AsCs2PSi in Ima2 / MACE-MPA-0 (machine-learned potential) / volume of the unit cell 687.0 Å³ / number of atoms in the cell 20